Calculated properties

formula; symmetry; method; remark; result
GeSiO4; No. 44; r2SCAN meta-GGA; -; "unit cell volume 450.0 Å³; number of formula units Z 4"
Ge2MgSe2Te; No. 71; r2SCAN+rVV10; -; "unit cell volume 278.4 Å³; number of atoms in the cell 12"
VF3; No. 167; r2SCAN meta-GGA; -; unit cell volume (hexagonal axes, Z = 6) 300.7 Å³
CsKSrI4; No. 107; r2SCAN+rVV10; -; "unit cell volume 733.3 Å³; number of formula units Z 2; volume per atom 52.38 Å³"
MgHgPb2P4; No. 82; r2SCAN meta-GGA; -; "unit cell volume 427.8 Å³; number of atoms in the cell 16; volume per atom 26.74 Å³"
NaCa2GdFe4Ti8O24; No. 25; r2SCAN+U; -; "unit cell volume 426.8 Å³; number of atoms in the cell 40; volume per atom 10.67 Å³"
TiGe2O6; No. 15; PET-OMat-S (machine-learned potential); -; "unit cell volume (Z = 4) 480.4 Å³; volume per atom 13.34 Å³"
KAu4Cd2; No. 139; r2SCAN meta-GGA; -; "unit cell volume 294.1 Å³; number of atoms in the cell 14"
In3Al2PAs4; No. 160; GFN1-xTB (tight binding); -; "unit cell volume (hexagonal axes) 738.4 Å³; number of formula units Z 3"
Sc4Ge2As9; P-3m1; r2SCAN+rVV10; -; "unit cell volume 308.7 Å³; number of formula units Z 1"
SbGa2NAs2; No. 44; GGA-PBEsol; -; "unit cell volume 247.3 Å³; number of formula units Z 2"
PdCuAl2; No. 123; r2SCAN meta-GGA; -; unit cell volume (Z = 1) 54.40 Å³
ZrPtIn5; P4/mmm; r2SCAN+SOC; -; unit cell volume (7 atoms) 155.2 Å³
Sc2InN3; I4/mmm; GGA-PBEsol; -; "unit cell volume 140.3 Å³; number of formula units Z 2"
In3AlGa2Se6; No. 8; r2SCAN+rVV10; doubtful: it relaxed to a cell whose proportions differ from the given one's by over 8%; "unit cell volume (Z = 2) 616.9 Å³; volume per atom 25.70 Å³"
AgBiO2; No. 99; PBE+D4; -; "unit cell volume 60.69 Å³; number of atoms in the cell 4"